According to HSE06, Ag5Br2F3 in #12 has a calculated minimum direct energy gap of 1.64 eV and a calculated electronic band gap E_g with SOC included of 1.43 eV.

At the HSE06 level, Cs2Si2Te2Se3 in P213 shows a calculated E_g of 2.67 eV.

At the G₀W₀@r2SCAN level, TaOI2Br in C2/m (start: r²SCAN, carriers: electrons) shows a G0W0 electron effective mass along the lightest direction of 5.04 m_0, a G0W0 electron effective mass along the heaviest direction of 9.85 m_0, an assured DOS mass m_d* for electrons from G₀W₀ of 5.82 m_0, a G0W0 Fermi surface complexity factor for electrons of 1.1 and an assured N_v*K* for electrons from one-shot GW of 1.1.

At the HSE06 + SOC level, valence-band holes in Br6TeTl2 in #128 shows a thermopower at 900 K for a doping level of 1e+18 cm⁻³ of 782 μV/K, a thermopower at 900 K for a doping level of 1e+19 cm⁻³ of 583 μV/K, a thermopower at 900 K for a doping level of 1e+20 cm⁻³ of 384 μV/K and a thermopower at 900 K for a doping level of 1e+21 cm⁻³ of 179 μV/K.

According to r²SCAN, Ca3Ga2 in #15 has a distance between nearest gallium atoms of 2.53 Å and a shortest Ca–Ga distance of 3.09 Å.

At the PET-OMat-S (machine-learned potential) level, Nb6VZn in #139 (remark: without LO-TO splitting) shows a highest Γ-point phonon frequency of 226 cm⁻¹.

At the HSE06 + SOC level, valence-band holes in cadmium tin phosphide chalcopyrite shows a thermopower at 900 K for a doping level of 1e+18 cm⁻³ of 668 μV/K, a thermopower at 900 K for a doping level of 1e+19 cm⁻³ of 471 μV/K, a thermopower at 900 K for a doping level of 1e+20 cm⁻³ of 281 μV/K and a thermopower at 900 K for a doping level of 1e+21 cm⁻³ of 120 μV/K.

According to r²SCAN, TaWCo6 in P-6m2 has a second-order elastic constant C11 of 405 GPa, a second-order elastic constant C12 of 184 GPa, a second-order elastic constant C13 of 112 GPa, a second-order elastic constant C33 of 443 GPa and a second-order elastic constant C44 of 102 GPa.

According to r2SCAN's bands fitted to HSE06's (without spin-orbit coupling), ordered GaSb0.75As0.25 in #215 (temperature: 900, bands: hse06, carriers: electrons, doping: 19) has a HSE06 band gap of the band structure used of 0.48 eV.

At the r²SCAN level, dinickel phosphide in #225 shows a reflectivity (450 nm) of 43 %, a reflectivity (550 nm) of 40 %, a reflectivity (633 nm) of 50 % and a reflectivity (650 nm) of 53 %.

According to r2SCAN+rVV10 with HSE06 band edges, a N dopant on a S site in Au2K2S4Sn in #2 (site 2i at 0.28 0.41 0.78) has an E_ZPL (hole capture, initial charge -1) of 1.51 eV, a Franck–Condon shift for hole capture at charge -1 of 0.48 eV, a mean phonon energy ħω for hole capture at q = -1 of 34 meV, a lower bound to the Huang-Rhys S factor for hole capture at a centre in charge state -1 of 14.3, a classical energy barrier for hole capture by multiphonon emission at charge -1 of 0.54 eV and a PL peak position for radiative hole capture by the -1 charge state of 1.03 eV.

According to HSE12s, the KLaNaNbO5 (100) surface in #129 (11.5 Å film) has a surface ionization potential (IP) of 5.30 eV.

According to HSE06 + SOC, valence-band holes in Ag3S2SbSe2 in #5 has a thermopower at room temperature for a doping level of 1e+18 cm⁻³ of 436 μV/K, a thermopower at room temperature for a doping level of 1e+19 cm⁻³ of 246 μV/K, a thermopower at room temperature for a doping level of 1e+20 cm⁻³ of 109 μV/K and a thermopower at room temperature for a doping level of 1e+21 cm⁻³ of 72 μV/K.

According to r²SCAN, Co8Rh2Pt in C2/m has a magnetization M of 1.62 μ_B/atom.

At the PBEsol level, AsCr2Te6 in #162 (on the lattice of Cr2SbTe6) shows a density of electronic states g(E) within roughly 0.2 eV on either side of the Fermi level of 0.571 states/eV per atom, a spin polarization near E_F of -8.05 %, a highest spin moment of any atom of 2.623 μ_B, a MAE (positive for easy axis) of -0.121 meV/atom, a magnetocrystalline anisotropy energy density (positive for an easy axis) of -0.731 MJ/m³ and an orbital magnetic moment μ_L of the most magnetic species of 0.011 μ_B.

At the PET-MAD-S 1.6 (machine-learned potential) level, Be2NaP2Rb in #99 shows a minimum optical phonon frequency ω_min at the Γ point (imaginary modes negative) of 88.59 cm⁻¹.

At the r²SCAN level, PdRhZr4 in #123 shows a CIE 1976 lightness of 82, a CIELAB a* of 1, a yellowness (b*) of 3 and a CIELAB chroma C* of 3.

At the r²SCAN level, CSc2Si2W2 in #12 shows a σ_abs/V for a small spherical nanoparticle in water at λ = 400–700 nm of 13 μm²/μm³ and a σ_abs/V for a small spherical nanoparticle in water at λ = 700–1350 nm of 5.3 μm²/μm³.

At the r²SCAN level, CSeY2 in #194 shows an elastic shear modulus of 73 GPa and a tensile modulus of 177 GPa.

At the r²SCAN level, Mg2NiZn2 in #15 shows a second-order elastic constant C11 of 126 GPa, a second-order elastic constant C12 of 43.8 GPa, a second-order elastic constant C13 of 68.2 GPa, a second-order elastic constant C22 of 109 GPa, a second-order elastic constant C23 of 57.2 GPa and a second-order elastic constant C33 of 96.7 GPa.

According to r2SCAN+U, AgF3Ni in #62 has an energy offset ΔE to the next same-spin valence band of 0.00 eV.

According to r2SCAN+rVV10, Fr5H6K in #12 has a Bader partial charge averaged over Fr sites of 0.75 e, a Bader partial charge averaged over K sites of 0.80 e and a Bader partial charge averaged over H sites of -0.76 e.

At the r²SCAN level, Cu2Ga2LaMg in #164 shows an electronic density of states at the Fermi level N(E_F) of 0.55 per eV per atom.

At the r2SCAN+U level, AuF6Ni in #148 shows a shortest Ni–F distance of 1.98 Å and a shortest Au–F distance of 2.02 Å.

At the r²SCAN level, Hf2PtRh in #63 shows an average volume per atom of 18.1 A^3/atom.

At the HSE06 level, a N dopant on an O site paired with the In vacancy in IGZO in #10 (an ordered alloy) shows a charge-state transition level (+/0) referenced to the VBM of 2.30 eV, a charge-state transition level (+/0) under the CBM of 0.68 eV, a charge-state transition level (0/3−) referenced to the VBM of 2.53 eV and a charge-state transition level (0/3−) under the CBM of 0.46 eV.

According to the study of a defect (r2SCAN+rVV10, against HSE06's band edges, with one trapped carrier's self-interaction removed), Ga on Ge's site in GeS2 in P21/c has a dopant formation energy at mid-gap of 0.36 eV.

At the r²SCAN level, strontium yttrium oxide in #227 (at 600 K) shows a κ_L of 6.2 W m⁻¹ K⁻¹, a lattice thermal conductivity without isotope scattering of 6.2 W m⁻¹ K⁻¹, a phonon thermal conductivity for a grain size of 100 nm of 4.0 W m⁻¹ K⁻¹, a lattice heat diffusivity of 2.6 mm²/s, a volumetric heat capacity at constant volume of 2.36 MJ/(m³ K) and a heat-capacity-weighted phonon–phonon linewidth in per cent of frequency of 3.6.

According to r2SCAN+rVV10, FRhS in #156 (at 300 K) has a median heat-carrier MFP of 62 nm, a median v_g of heat-carrying phonons of 3.3 km s⁻¹ and a thermal-conductivity-weighted median phonon lifetime of 15 ps.

According to r²SCAN, CuGd2S4Tl in #63 has a calculated minimum direct energy gap of 1.40 eV and a calculated electronic band gap E_g with SOC included of 1.09 eV.

At the r²SCAN level, the N 1s photoelectron line of AsCa4NTe in #63 (reference: TiN, in space group 225) shows a core-electron binding energy (CEBE) measured from the VB top of 394.54 eV, a XPS binding energy shift of -2.63 eV, a core-level shift excluding final-state screening of -2.99 eV and a screening correction to the initial-state core-level shift of 0.36 eV.

At the r2SCAN with HSE06 band edges level, a Eu dopant on a Pb site in PZT 20/80 in #35 (site 4e at 0 0.2 -0.01) shows an E_ZPL (hole capture, initial charge 0) of 1.62 eV, a Franck–Condon shift for hole capture at charge 0 of 0.50 eV, a mean phonon energy ħω for hole capture at q = 0 of 57 meV, a lower bound to the Huang-Rhys S factor for hole capture at a centre in charge state 0 of 8.9, a classical energy barrier for hole capture by multiphonon emission at charge 0 of 0.61 eV and a PL peak position for radiative hole capture by the 0 charge state of 1.11 eV.